Within r2SCAN+rVV10, Ba8ZnN2 in C2/m is found to have an energy above hull of 73 meV/atom, a cohesive energy of 2.96 eV/atom, a states at Fermi level of 0.34 per eV per atom, an unenhanced Sommerfeld coefficient of 8.9 mJ/(mol K²) and a density of 3.44 g/cm³.

Within r2SCAN meta-GGA, trigonal TiMoP2 in P-3m1 is found to have an energy above hull of 92 meV/atom, a cohesive energy of 5.19 eV/atom, a states at Fermi level of 0.45 per eV per atom, an unenhanced Sommerfeld coefficient of 4.24 mJ/(mol K²) and a density of 5.78 g/cm³.